First-principles data

C12H8Cl2N2O5 in P-1, #2 / r2SCAN+rVV10 / m*h,a 1.3 m₀
sodium mercury indium bromide Na2HgIn2Br6 in C2/m, #12 / r2SCAN+rVV10 / hole mass mh at 4 degrees from [101] 0.90 m₀ / hole mass mh at 13 degrees from [10−1] 9.9 m₀ / hole mass along the b-axis 21 m₀
lithium nickel oxide Li2Ni5O10 in C2/m, #12 / r2SCAN+U / hole eff. mass (15° from a) 1.3 m₀ / hole effective mass at 15° from the normal to the ab plane 6.3 m₀
O6Sb2W in P-1, #2 / DFT (r2SCAN) / hole mass mh at 12 degrees from [11−1] 0.55 m₀ / hole mass mh at 2 degrees from [1−10] 4.4 m₀ / hole effective mass mh* at 17° from [001] 7.5 m₀
magnesium gallium rhodium oxide MgGaRhO4 in P4122, #91 / DFT (r2SCAN) / mh (∥ ab) 2.2 m₀ / hole effective mass along c 3.0 m₀
sodium magnesium neptunium bromide NaMgNpBr6 in P-31c, #163 / r2SCAN+rVV10 / mh (∥ ab) 24 m₀
AsBa4Br2P in P2/m, #10 / r2SCAN+rVV10 / hole mass along the b-axis 1.6 m₀ / hole effective mass at 6° from the a* axis 4.5 m₀ / hole effective mass mh* at 6° from [001] 9.6 m₀
BaFeN3 in Pmc21 / DFT (r2SCAN) / m*h,a 1.3 m₀ / hole effective mass along c 1.5 m₀ / hole mass along the b-axis 28 m₀